Calculated properties

* trigonal C1 Ge1 Si1 [P3m1], uniaxial [0001] strain of -1%: r²SCAN (remark: without LO-TO splitting) highest Γ-point phonon frequency 753 1/cm
* orthorhombic zirconium titanium silicide (ZrTi2Si6) [C222]: GGA-PBEsol (remark: without LO-TO splitting) highest Γ-point phonon frequency 383 1/cm